DFT results

[r²SCAN and r²SCAN+rVV10] orthorhombic Rb2 Se2 Te1 (Cmc2₁, no. 36) (remark: signs depend on the cell's orientation): ionic contribution to the Pockels coefficient r33 = 14.9 pm/V, ionic contribution to the Pockels coefficient r51 = 12.8 pm/V, ionic contribution to the Pockels coefficient r13 = 12.2 pm/V, ionic contribution to the Pockels coefficient r42 = 1.42 pm/V, ionic contribution to the Pockels coefficient r23 = 0.05 pm/V
[r2SCAN] orthorhombic La1 Nb1 O4 (Cmc2₁, no. 36): one-third of the trace of the high-frequency dielectric tensor = 5.007, directionally averaged long-wavelength refractive index = 2.238; vs observed: La1 Nb1 O4 (C2/c): refractive index = 2.2 (at 589 nm, greatest principal value)
[r²SCAN+U] triclinic Br8 Ce1 Rb1 Sn2 (P-1, no. 2): convex hull distance ΔE_hull = 54 meV/atom, crystal density = 3.91 g/cm3
[r2SCAN] cubic Au4 La1 Sb1 (F-43m, no. 216): DOS at E_F with SOC = 0.18 per eV per atom
[PBEsol+D3] monoclinic Al1 B1 Bi2 Ca2 O8 (Cm, no. 8): V/N = 12.8 Å3/atom
[r2SCAN] Ca2TmBiO6 (R3) (remark: 4f levels left out): convex hull distance ΔE_hull = 0.0 meV/atom, crystal density = 6.59 g/cm3, spin-orbit-corrected formation energy per atom = -2.660 eV per atom
[r²SCAN+U] monoclinic Ni1 O6 Pt1 Y2 (P2₁/c, no. 14): incompressibility = 190 GPa
[r2SCAN] orthorhombic La1 Ni1 Pd1 (Immm, no. 71): mean La Bader volume = 21.6 Å^3, mean Ni Bader volume = 17.8 Å^3, mean Pd Bader volume = 23.4 Å^3